DFT results

CuRh2Fe in Fm-3m
functional: r²SCAN
theoretical band gap: 0.00 eV

Ce2CdN2Se2 in P42/nmc
functional: perturbation theory (r²SCAN)
ε_inf specified in the AMSET settings: 10.5

ZnHoCsTe3 in Cmcm, interstitial H atom, defect formation energy minimized over growth conditions
functional: r²SCAN+rVV10 with HSE06 band edges
remark: further charges may be stable
formation energy ΔE_f with the Fermi level at the center of the bandgap: 1.93 eV

ZnFe14V in Cmmm
functional: r²SCAN
total magnetic moment per atom: 2.10 μB/atom

CH8N3O3P in P2_1
functional: r²SCAN+rVV10 shifted to the HSE06 gap
direct absorption onset at α = 1 μm⁻¹: 7.44 eV
theoretical offset of the absorption onset above the band gap: 0.15 eV
direct absorption onset at α = 10 μm⁻¹: 7.44 eV
linear absorption coefficient (direct transitions, 589 nm): 0.00 per μm
ideal PCE at 0.5 μm absorber thickness (direct transitions only): 0.0 %

KAlTe2 in I4/mcm, (301) surface
functional: r²SCAN
E_surf: 0.27 J/m²

Ir2SrSi2 in I4/mmm, neutral Si-on-Ir antisite defect, supercell of 45 atoms
functional: r²SCAN
mean outward NN displacement Δr around the defect: 0.050 Å
maximum displacement of a host atom from its unrelaxed position: 0.050 Å

CeFe2GeC in Cmcm
functional: r²SCAN, from the Fermi surface
average Drude plasma frequency: 0.65 eV

ZrCu2Cs2Te4 in C222
functional: r²SCAN+rVV10
G-modulus: 17.0 GPa
elastic modulus: 42.2 GPa
ν: 0.24
D_calc: 5.55 g/cm^3
inverse volume compressibility: 26.6 GPa
universal anisotropy factor A_U: 0.29

Ti3Ge(101) (I-4)/InF3(01-12) (R-3c) junction
functional: r²SCAN+rVV10
minimum atom–atom distance between film and substrate: 1.89 Å
interface dipole: -1.74 eV

Li4K2AsSb in Pmm2
functional: GGA-PBEsol
lowest optical phonon frequency at Γ (imaginary shown as negative): 66.65 cm⁻¹

MnRh in Pm-3m, +2.4% biaxial strain in the (110) plane
functional: AM05
near-Fermi-level density of states (DOS, window half-width ≈ 0.2 eV): 0.843 states/eV per atom
mean Fermi velocity ⟨v_F⟩: 3.726 10⁵ m/s
spin polarisation near the Fermi level: 77.47 %
highest spin moment of any atom: 3.416 μB
strain energy per atom: 16.80 meV/atom
average in-plane stress (tensile positive): 8.002 GPa
lab value: unstrained MnRh (tetragonal CuAu (L1_0) type, P4/mmm): ordered moment = 2.3 μB (for Mn, 77 K, neutron diffraction)

Hf3MoC2Si2 in P3m1, neutral Mo-on-Hf antisite (site 3 of 3), 32-atom cell, from the pure elements
functional: r²SCAN+SOC
E_f: 1.60 eV

hexagonal boron nitride, substitutional Mg on the B site next to a N-on-B antisite defect
functional: PBE0
remark: Mg_B–N_B(-2) has rearranged away from the named sites; some electrons of Mg_B–N_B(-2) may be the host's own; the host may rearrange around Mg_B–N_B(-2); the host may rearrange around N_B(-1)
pair binding energy ((Mg_B–N_B)⁻² formed from Mg_B⁻¹ + N_B⁻¹, positive means attraction): 0.69 eV

FeF3 in Fd-3m
functional: r²SCAN+U and HSE06
position of the strongest infrared absorption band: 479 cm⁻¹
intensity of the strongest infrared line: 975 km/mol
summed IR intensity ΣI_IR: 1759 km/mol
highest LO frequency of the IR-active modes: 630 cm⁻¹

Ir4Ca2GeAs3 in P-4m2
functional: r²SCAN
N(E_F) including spin-orbit coupling: 0.32 per eV per atom

ReMoSrNaO8 in I-4
functional: HSE
volume: 14.6 A^3/atom

BSF in Amm2
functional: r²SCAN+rVV10
Pugh ratio (K/G): 1.76
longitudinal speed of sound: 4.52 km/s
transverse sound velocity: 2.57 km/s
average acoustic velocity: 2.86 km/s
Debye characteristic temperature: 331 K
amorphous limit of the lattice thermal conductivity: 0.82 W m-1 K-1

C7H5NSSe in P2_1/c
functional: r²SCAN+rVV10
closest H–N contact distance: 1.03 Å
closest C–H contact distance: 1.08 Å
closest C–N contact distance: 1.34 Å
C–C nearest-neighbor distance: 1.39 Å
closest C–S contact distance: 1.73 Å
closest C–Se contact distance: 1.82 Å

BiSF in P3m1
functional: r²SCAN+D3(BJ)
unit-cell parameter a: 4.009 Å
D_calc: 7.160 g/cm^3
average nearest-neighbor distance: 2.531 Å

InAs (indium arsenide), substitutional Ge on the In site
functional: DD-RSH-CAM
(+1/0) donor level above the valence band: 0.47 eV
(+1/0) donor level below the conduction band: 0.00 eV

BaSn2P2 in R-3m
functional: r²SCAN+rVV10
V_zz at the Ba nucleus: -4.10 ×10²¹ V/m²
quadrupole asymmetry parameter for barium: 0.00
magnitude of C_Q(Ba): 23.4 MHz
highest nuclear quadrupole resonance frequency of barium: 11.7 MHz
V_zz at the Sn nucleus: -7.71 ×10²¹ V/m²
quadrupole asymmetry parameter for tin: 0.00

GaAg3Ba4 in Pmm2
functional: r²SCAN
bulk modulus K: 23 GPa

Ca3WO6 (tricalcium tungstate) in R-3, W monovacancy, Wyckoff position 3a (0, 0, 0)
functional: r²SCAN with HSE06 band edges
remark: further charges may be stable
(0/-1) acceptor level above the valence band: 2.31 eV
(0/-1) acceptor level below the conduction band: 2.57 eV
(-1/-2) double acceptor level above the valence band: 2.60 eV
(-1/-2) double acceptor level below the conduction band: 2.28 eV
(-2/-4) transition level above the valence band: 3.09 eV
(-2/-4) transition level below the conduction band: 1.78 eV

In3Sc2YTe6 in C2/m
functional: r²SCAN+rVV10
elastic stiffness constant C46: 13.6 GPa

ReNa3Rb2O6 in C2/m, native Na interstitial
functional: r²SCAN with HSE06 band edges
remark: further charges may be stable
ZPL (h⁺ capture at q = 0): 2.47 eV
reorganisation energy λ for hole capture by a centre of charge 0: 0.82 eV
mean phonon energy ħω for hole capture at q = 0: 75 meV
lower bound on the Huang–Rhys factor S for hole capture in charge state 0: 10.9
classical energy barrier for hole capture by multiphonon emission at charge 0: 0.83 eV
photoluminescence peak energy for radiative recombination of a valence-band hole with the defect in charge state 0: 1.65 eV

Cr3GaZn2Te8 in R-3m
functional: r²SCAN+rVV10
average phonon frequency: 138 cm⁻¹
Debye temperature from the first moment of the phonon density of states: 265 K
largest frequency gap in the phonon band structure: 11 cm⁻¹
energy of zero-point lattice vibrations: 25.7 meV/atom
c_v at 298 K: 0.243 J/g·K

YLi5S4 in Immm
functional: HSE
theoretical minimum vertical gap between the valence and conduction bands: 3.50 eV
bandgap calculated with spin–orbit coupling (SOC): 3.40 eV

CuSrBaGe2Si in Fmmm
functional: r²SCAN
ρλ along the worst axis: 133 ×10⁻¹⁶ Ω m²

Y4GeTe4 in C2/m, substitutional I on the Te site, 4i site at (0.4, 0, 0.6)
functional: r²SCAN+rVV10 with HSE06 band edges
(+1/0) donor level above the valence band: 0.17 eV
(+1/0) donor level below the conduction band: 0.01 eV

Cd2ZnTe3 in Cc
functional: r²SCAN+rVV10
theoretical band gap: 1.34 eV

In2ZnRh2Mg5 in P4/mbm
functional: r²SCAN
electronic density of states at the Fermi level N(E_F): 0.41 per eV per atom